r2SCAN meta-GGA run on orthorhombic Mn3GaN (manganese gallium nitride) [Cmcm] finished: net moment per formula unit = 2.9 μB
r2SCAN+rVV10 run on orthorhombic CrPdPt4 [Pmmm] (remark: other calculations of this phase find no net moment) finished: net moment per formula unit = 2.07 μB
vdW-DF-cx run on orthorhombic InOBr (indium oxybromide) [Pmmn] finished: net moment per formula unit = 0.00 μB
rev-vdW-DF2 run on triclinic BrIPdTe [P-1] finished: net moment per formula unit = 0.00 μB
r2SCAN meta-GGA run on CeAm5N6 [C2/m] finished: net moment per formula unit = 31.00 μB
r2SCAN+rVV10 run on monoclinic Cd2Ga2Se5 [P21] finished: net moment per formula unit = 0.00 μB
HSE06 hybrid DFT run on monoclinic MnTa2O6 (manganese tantalate) [C2/m] (remark: other calculations of this phase find no net moment) finished: net moment per formula unit = 5.00 μB
r2SCAN meta-GGA run on tetragonal V5W4Zn [P4/mmm] finished: net moment per formula unit = 0.00 μB
r2SCAN+rVV10 run on monoclinic C2H6N4S2 (2,5-dithiobiurea) [C2/c] finished: net moment per formula unit = 0.00 μB
r2SCAN meta-GGA run on Li2UO4 [Pbam] finished: net moment per formula unit = 0.00 μB
vdW-DF2 run on monoclinic S5Se3V4 [Cm] (remark: another spin order may be lower) finished: net moment per formula unit = 4.02 μB
r2SCAN meta-GGA run on rhombohedral F6MgMn2 [R-3] finished: net moment per formula unit = 10.00 μB